Calculated properties

crystal; symmetry; theory; unit cell volume (Z = 4) [Å³]
Cs3SbS3; P213; r2SCAN+rVV10; 1066